Simulation summary

| Crystal | Space group | Case | Method | Remark | Result |
|---|---|---|---|---|---|
| Sr2K2NiO2Se2 | I4/mmm | - | MACE-MPA-0 (machine-learned potential) | - | lowest zone-center optical phonon frequency (negative if imaginary) -120.1 cm-1 |
| wolframite-type nickel molybdate | - | rhenium dopant on a molybdenum site, 1/4 substitution | PBEsol+DMFT | not the ground state | largest lasting magnetic moment of any d shell in the paramagnetic regime 1.799 μB; largest unscreened (instantaneous) d-shell local moment 1.865 μB |